Simulation summary

formula; symmetry; theory; cell volume (Z = 2) [Å³]; volume per atom [Å³]
Ta2CuRuNi2Ga2; C222; DFT-HSE06; 219.7; 13.73